First-principles data

[r2SCAN meta-GGA] CoV₂S₄ (110) (space group C2/m), terminated by S over V: tensile surface stress averaged over directions = 0.7 N/m
[r2SCAN meta-GGA] CaMg5As4 (space group P-3m1), (0001) surface, ending in half a plane of Mg over As: tensile surface stress averaged over directions = -1.6 N/m
[r2SCAN meta-GGA] Ag₂HgSiO₄ (010) (space group Fmm2), terminated by a half-occupied layer of Ag over O: tensile surface stress averaged over directions = 0.2 N/m
[r2SCAN meta-GGA] Y₁₂Ni₆Sn (110) (space group Im-3), terminated by a half-occupied layer of Sn over YNi: tensile surface stress averaged over directions = 0.4 N/m
[r2SCAN meta-GGA] PrRhSi2 (space group Cmcm), (001) surface, ending in PrRhSi2 over PrRhSi2: tensile surface stress averaged over directions = 2.1 N/m
[r²SCAN+rVV10] C₃H₄KN₃OS₃ (101) (space group P-1), terminated by NS₃ over C₃H₃N: tensile surface stress averaged over directions = 0.0 N/m
[r2SCAN meta-GGA] YAu (110) (space group Cmcm), terminated by Y over Au: tensile surface stress averaged over directions = 0.7 N/m
[r²SCAN+rVV10] In2SiS3 (space group P-1), (01-1) surface, ending in In over InS: tensile surface stress averaged over directions = 0.0 N/m
[r2SCAN meta-GGA] CaV3Sb4 (space group Fmmm), (001) surface, ending in Ca over 2 Sb: tensile surface stress averaged over directions = 0.9 N/m
[r2SCAN meta-GGA] LaPd₂SbP (101) (space group P4/nmm), terminated by La over PdP: tensile surface stress averaged over directions = 0.5 N/m
[r2SCAN meta-GGA] La₃AlTiS₇ (11-20) (space group P6₃), terminated by La over LaS₂: tensile surface stress averaged over directions = 0.3 N/m
[r²SCAN+rVV10] ordered CdSnSb₁.₅As₀.₅ (100) (space group C2), terminated by a half-occupied layer of Sb over CdSn: tensile surface stress averaged over directions = 0.9 N/m
[r2SCAN meta-GGA] SrCo₂GeN (001) (space group Cmcm), terminated by a half-occupied layer of SrGe over Co: tensile surface stress averaged over directions = 1.4 N/m
[r2SCAN meta-GGA] Ba2FeNi2N2 (space group Cmce), (010) surface, ending in Ba over NiN: tensile surface stress averaged over directions = 0.2 N/m
[r²SCAN+rVV10] CaSnP (001) (space group P4/nmm), terminated by Ca over P: tensile surface stress averaged over directions = 0.8 N/m
[r2SCAN meta-GGA] Ba₆Ga₅O (10-11) (space group R-3c), terminated by a half-occupied layer of O over Ga: tensile surface stress averaged over directions = 0.1 N/m
[r2SCAN meta-GGA] AgHgPS₄ (010) (space group Pc), terminated by S over HgS: tensile surface stress averaged over directions = 0.2 N/m
[r2SCAN meta-GGA] Sr6TaO8 (space group Fm-3m), (111) surface, ending in half a plane of Sr over O: tensile surface stress averaged over directions = 0.8 N/m
[r2SCAN meta-GGA] HoPdGa (101) (space group Pnma), terminated by HoPd over Ho: tensile surface stress averaged over directions = 1.2 N/m
[r2SCAN meta-GGA] Cs4B9S9 (space group P-1), (100) surface, ending in Cs3S over S: tensile surface stress averaged over directions = 0.3 N/m
[r2SCAN meta-GGA] La2Ni2In (space group Pbam), (010) surface, ending in La over Ni: tensile surface stress averaged over directions = 1.0 N/m
[r2SCAN meta-GGA] Zr2NiP (space group P21/m), (100) surface, ending in P over Zr: tensile surface stress averaged over directions = 0.0 N/m